formula & space group & theory & result \\
\hline
orthorhombic CuNi₃ & Pmmm & r²SCAN & mean Bader atomic volume of nickel 10.7 Å³; mean Bader atomic volume of copper 10.7 Å³ \\
hexagonal Al₆CoSi₂ & P6̄2m & r²SCAN & mean Bader atomic volume of cobalt 29.9 Å³; mean Bader atomic volume of aluminum 8.3 Å³; mean Bader atomic volume of silicon 28.2 Å³ \\
rhombohedral La₃NpRb₃S₈ & R3̄m & r²SCAN+rVV10 & mean Bader atomic volume of rubidium 28.8 Å³; mean Bader atomic volume of lanthanum 21.7 Å³; mean Bader atomic volume of neptunium 19.4 Å³; mean Bader atomic volume of sulfur 35.4 Å³ \\
monoclinic Cr₂F₆In & C2 & r²SCAN+U & mean Bader atomic volume of indium 31.0 Å³; mean Bader atomic volume of chromium 9.4 Å³; mean Bader atomic volume of fluorine 15.8 Å³ \\
orthorhombic Co₃P₂Y & Pmmn & r²SCAN & mean Bader atomic volume of yttrium 13.2 Å³; mean Bader atomic volume of cobalt 11.3 Å³; mean Bader atomic volume of phosphorus 15.2 Å³ \\
Rh2Al & Cmcm & r²SCAN & mean Bader atomic volume of rhodium 17.9 Å³; mean Bader atomic volume of aluminum 4.7 Å³ \\
monoclinic GeO₄Ti & P2₁/c & r²SCAN & mean Bader atomic volume of titanium 6.8 Å³; mean Bader atomic volume of germanium 6.1 Å³; mean Bader atomic volume of oxygen 11.6 Å³ \\
orthorhombic BaNaNdO₉Si₃ & P2₁2₁2₁ & r²SCAN & mean Bader atomic volume of sodium 8.8 Å³; mean Bader atomic volume of barium 24.3 Å³; mean Bader atomic volume of neodymium 16.7 Å³; mean Bader atomic volume of silicon 2.8 Å³; mean Bader atomic volume of oxygen 16.4 Å³ \\
monoclinic C₉H₇NS₂ & P2₁/c & r²SCAN+rVV10 & mean Bader atomic volume of carbon 10.8 Å³; mean Bader atomic volume of hydrogen 6.0 Å³; mean Bader atomic volume of nitrogen 13.6 Å³; mean Bader atomic volume of sulfur 28.1 Å³ \\
trigonal Br₆CsLiZr & P3̄1c & r²SCAN+rVV10 & mean Bader atomic volume of cesium 39.4 Å³; mean Bader atomic volume of lithium 3.8 Å³; mean Bader atomic volume of zirconium 12.7 Å³; mean Bader atomic volume of bromine 39.8 Å³ \\
monoclinic LaSe₄SrY₂ & P2/m & r²SCAN+rVV10 & mean Bader atomic volume of strontium 18.6 Å³; mean Bader atomic volume of lanthanum 23.9 Å³; mean Bader atomic volume of yttrium 16.3 Å³; mean Bader atomic volume of selenium 33.4 Å³ \\
Na3MnV2Se6 & C2/m & r²SCAN & mean Bader atomic volume of sodium 9.3 Å³; mean Bader atomic volume of manganese 11.1 Å³; mean Bader atomic volume of vanadium 11.1 Å³; mean Bader atomic volume of selenium 31.8 Å³ \\